## CuFe(BO3)2 [No. 148], start: HSE06
G0W0 from HSE06 results
HSE06+G0W0 band gap: 2.57 eV
minimum direct quasiparticle gap within a single spin channel (G_0W_0, HSE06 starting point): 2.72 eV
exchange splitting of the conduction band minimum from G0W0 on top of HSE06: 1.74 eV
splitting between majority- and minority-spin valence band edges in HSE06-based G0W0: 0.28 eV

## MnTeO3 [No. 62], start: HSE06
G0W0 from HSE06 results
HSE06+G0W0 band gap: 4.89 eV
minimum direct quasiparticle gap within a single spin channel (G_0W_0, HSE06 starting point): 5.05 eV
exchange splitting of the conduction band minimum from G0W0 on top of HSE06: 0.00 eV
splitting between majority- and minority-spin valence band edges in HSE06-based G0W0: 0.00 eV